First-principles data

formula, symmetry, functional, minority-spin electron-phonon coupling constant λ, transport EPC parameter in the minority spin channel
tetragonal CoNi2ZnN, #123, GGA-PBEsol, 0.81, 0.60